{"formula": "Zn2AlO2N", "sg": "Cmc2_1, No. 36", "xc": "DFT (r2SCAN)", "hole effective mass along c [m₀]": 0.68, "hole effective mass along b [m₀]": 3.8, "hole effective mass along the a axis [m₀]": 4.2}
{"formula": "Hf3TiC2Sb2", "sg": "P3m1", "xc": "DFT (r2SCAN)", "L*": 77, "CIELAB red-green coordinate a*": -1, "CIELAB yellow-blue coordinate b*": 9, "C* value in CIELAB color space": 10}
{"formula": "AcBeGeH", "sg": "P3m1, No. 156", "xc": "DFT (r2SCAN)", "electric field gradient V_zz at Ge [×10²¹ V/m²]": -3.15, "EFG asymmetry parameter η at the Ge site": 0.00, "abs(C_Q) for Ge [MHz]": 14.9, "highest zero-field quadrupole resonance frequency of the Ge nuclei [MHz]": 2.48, "electric field gradient V_zz at H [×10²¹ V/m²]": 0.46, "EFG asymmetry parameter η at the H site": 0.00}
{"formula": "MgPtPdGe", "sg": "Pmmm", "xc": "DFT-PBEsol", "ΔH_f [eV per atom]": -0.6}
{"formula": "HfCo", "sg": "Pm-3m", "xc": "DFT (r2SCAN)", "modulus of elasticity in shear [GPa]": 78, "tensile modulus [GPa]": 198}
{"formula": "La2YBi3", "sg": "Immm, No. 71", "xc": "r2SCAN+rVV10", "modulus of elasticity in shear [GPa]": 32.0, "tensile modulus [GPa]": 80.4, "Poisson's ratio σ": 0.26, "volumetric mass density [g cm⁻³]": 7.94, "incompressibility K [GPa]": 55.0, "universal anisotropy factor A_U": 1.5}
{"formula": "Ag2Ga2SeSTe2", "sg": "C2", "case": "-0.5% biaxial strain in the (001) plane", "xc": "MACE-MPA-0 (machine-learned potential)", "frequency of the lowest Γ-point optical mode (negative values denote imaginary frequencies) [cm-1]": 24.15}
{"formula": "Mg4CdS5", "sg": "R3m, No. 160", "xc": "DD-r2SCANH with spin-orbit coupling", "calculated band gap E_g [eV]": 4.3}